DFT results

| Compound | Symmetry | Case | Method | Result |
|---|---|---|---|---|
| tetragonal Ca₃Pd₂Ag | P4/mmm, no. 123 | point defect Au_Ag, 1 of 4 replaced | GGA-PBEsol | density of states within about 0.4 eV of the Fermi energy 0.402 states/eV per atom |
| orthorhombic Ca₂Ir₂Cu | Immm, no. 71 | - | r²SCAN | Ir 5d PDOS per atom integrated over occupied states 8.3; occupied Ir 5d band centre relative to EF -2.90 eV; Cu 3d PDOS per atom integrated over occupied states 9.8; occupied Cu 3d band centre relative to EF -3.03 eV |